| crystal | symmetry | method | result |
|---|---|---|---|
| HgIn2S4 | Fd-3m | PBE+D3 | cell volume V 1303 Å³; number of formula units Z 8; volume per atom 23.26 Å³ |
| Cu3CS4 | I-42m | PBEsol | cell volume (Z = 2) 239.3 Å³; volume per atom 14.96 Å³ |
| fcc hafnium metal | - | PBEsol | conventional cell volume 85.93 Å³; number of atoms in the cell 4 |
| NiMo5Ge2 | I4/mcm | PBEsol | conventional cell volume (Z = 4) 457.6 Å³ |
| TaHfSi | I4/mmm | r2SCAN | volume of the conventional unit cell (12 atoms) 212.6 Å³ |
| BaGeSi | R3m | PBEsol | unit-cell volume (hexagonal axes, 9 atoms) 251.7 Å³ |
| Ca2KRbF6 | Fm-3m | PBEsol | cell volume 692.6 Å³; number of atoms in the cell 40 |
| RuLa7Br12 | R-3 | r2SCAN+rVV10 | unit-cell volume (hexagonal axes) 2078 Å³; number of formula units Z 3 |
| Mn2CoCu3Ni2 | Fmmm | BEEF-vdW | unit cell volume 388.1 Å³; number of atoms in the cell 32; volume per atom 12.13 Å³ |
| SnAg3 | Pmm2 | optB88-vdW | cell volume (4 atoms) 78.20 Å³ |
| ThPbTe3 | Fddd | HSE06 | conventional cell volume 3275 Å³; number of atoms in the cell 80; volume per atom 40.94 Å³ |
| TiHfC2 | P4/mmm | r2SCAN+rVV10 | unit cell volume (4 atoms) 45.43 Å³ |
| AlInCu2Se4 | I-4 | HISS | conventional cell volume (16 atoms) 369.5 Å³; volume per atom 23.10 Å³ |
| La4P4SeS3 | Pmn2_1 | PET-OMAD-S+D3(BJ) (machine-learned potential) | cell volume V 531.3 Å³; number of atoms in the cell 24; volume per atom 22.14 Å³ |
| rhenium diboride | Pmmn | r2SCAN | volume of the unit cell (Z = 2) 55.06 Å³ |
| Sn2Au2NiAg | Cmcm | PET-OMat-S (machine-learned potential) | volume of the conventional unit cell 479.3 Å³; number of atoms in the cell 24 |
| wurtzite gallium mononitride | - | LDA | unit cell volume 44.80 Å³; number of formula units Z 2; volume per atom 11.20 Å³ |
| Au2Ho | I4/mmm | MACE-MPA-0 (a learned potential that was trained on PBE), at its own relaxed structure and not DFT's | unit cell volume (6 atoms) 126.8 Å³ |
| ZrCuCsTe3 | Cmcm | r2SCAN+rVV10 | unit cell volume 765.6 Å³; number of atoms in the cell 24 |
| AgLaO | P4/nmm | LDA | cell volume (Z = 2) 119.3 Å³; volume per atom 19.89 Å³ |
| Pd5AlI2 | I4/mmm | PBE+D3(BJ) | cell volume V (Z = 2) 312.0 Å³; volume per atom 19.50 Å³ |
| AlIn7As8 | Pmm2 | WC | cell volume 448.0 Å³; number of atoms in the cell 16 |
| In2CdGeAs4 | I-42m | PBEsol | cell volume 425.0 Å³; number of formula units Z 2; volume per atom 26.56 Å³ |
| TiPt6Si2 | P-62m | PET-OMAD-S (machine-learned potential) | unit cell volume 132.4 Å³; number of atoms in the cell 9 |